{"formula": "Ca2TlCs3Br9", "sg": "P-3m1", "xc": "DFT-HSE06", "calculated VBM–CBM gap [eV]": 0.7}
{"formula": "RuAu", "sg": "P4/nmm", "xc": "DFT (LDA)", "average DOS within approximately ±0.2 eV of the Fermi level [states/eV per atom]": 0.818, "average Fermi velocity [10⁵ m/s]": 4.119}
{"formula": "W4TaSiB2", "sg": "I4/mcm", "xc": "DFT-r2SCAN", "mean atomic volume [Å³/atom]": 13}
{"formula": "Mn3Ba3N5", "sg": "P-1", "xc": "r2SCAN shifted to the HSE06 gap", "calculated blueshift of the absorption onset from the bandgap [eV]": 0.07, "direct optical absorption onset E_onset at 10 μm⁻¹ [eV]": 1.54, "linear absorption coefficient (direct transitions, 589 nm) [per μm]": 30, "ideal solar cell efficiency for a 0.5 μm thick absorber with direct absorption only [%]": 30.8}